DFT results

compound; space group; case; functional; result
SrSnV2O8; C2/c; -; r2SCAN; "rms displacement at 298 K (Sr, a) 0.101 Å; rms displacement at 298 K (Sr, b) 0.107 Å; rms displacement at 298 K (Sr, c) 0.127 Å; rms displacement at 298 K (Sn, a) 0.076 Å; rms displacement at 298 K (Sn, b) 0.069 Å; rms displacement at 298 K (Sn, c) 0.081 Å"
MgZnTe2; R3m; at 300 K; r2SCAN+rVV10; "frequency below which heat is carried in 100 nm grains (50%) 50 cm-1; frequency below which heat is carried in 100 nm grains (90%) 86 cm-1"